DFT results

hexagonal Sn3AlZr5 (space group P63/mcm); PBEsol with spin–orbit coupling; electron phonon coupling lambda: 0.43; three lowest branches share of lambda: 15 %; superconducting temperature: 0.43 K; superconducting temperature anisotropic: 0.48 K; superconducting temperature by McMillan's formula: 0.49 K; superconducting temperature by Allen and Dynes formula: 0.50 K
orthorhombic Ti2Ge3Si (space group C2221); DFT (r2SCAN); electron phonon coupling lambda: 0.30; three lowest branches share of lambda: 11 %; superconducting temperature: 0.00 K; superconducting temperature anisotropic: 0.00 K; Sommerfeld coefficient with phonon enhancement: 6.1 mJ/(K² mol of formula units); states of both spins at Fermi level: 0.33 per eV per atom
CaNiRuB2 (space group I-4m2); DFT (r2SCAN); electron phonon coupling lambda: 0.17; three lowest branches share of lambda: 43 %; superconducting temperature: 0.00 K; superconducting temperature anisotropic: 0.00 K; Sommerfeld coefficient with phonon enhancement: 1.9 mJ/(K² mol of formula units); states of both spins at Fermi level: 0.13 per eV per atom
ScNi4Cd (space group F-43m); DFT (r2SCAN); electron phonon coupling lambda: 0.14; three lowest branches share of lambda: 15 %; superconducting temperature: 0.00 K; superconducting temperature anisotropic: 0.00 K; Sommerfeld coefficient with phonon enhancement: 9.6 mJ/(K² mol of formula units); states of both spins at Fermi level: 0.59 per eV per atom